First-principles data

| compound | symmetry | system | theory | result |
|---|---|---|---|---|
| Na3TeF | Pm-3m | - | MS-PBEl | median ħω of optical transitions 5.988 eV |
| CaSb2O4 | C2/m | - | revM06 | median ħω of optical transitions 9.158 eV |
| BaZrO3 (barium zirconium oxide) | I4/mcm | +4.5% shear strain between [100] and [001] | optPBE-vdW | median ħω of optical transitions 7.958 eV; E(ε) − E(0) 7.814 meV/atom; shear component of the stress tensor 3.737 GPa |
| HfZrSi2O8 | P-42m | on the lattice of HfZrTi2O8 | r2SCAN | median ħω of optical transitions 8.900 eV |
| Ga2Al4P5As | P3m1 | -4.5% biaxial strain in the (0001) plane | r2SCAN | median ħω of optical transitions 5.252 eV; E(ε) − E(0) 57.32 meV/atom; average in-plane stress (tensile positive) -10.36 GPa |
| Zr2PtS6 | P-31m | +1% biaxial strain in the (0001) plane | rev-vdW-DF2 | median ħω of optical transitions 2.975 eV; E(ε) − E(0) 1.516 meV/atom; average in-plane stress (tensile positive) 1.193 GPa |
| CsTaSb2O8 | C2/m | - | r2SCAN | median ħω of optical transitions 8.037 eV |
| Na2CdBr4 | Cmmm | -2.25% uniaxial strain along [001], other dimensions held | r2SCAN | median ħω of optical transitions 8.886 eV; E(ε) − E(0) 2.154 meV/atom; uniaxial stress (+ tensile, − compressive) -0.948 GPa |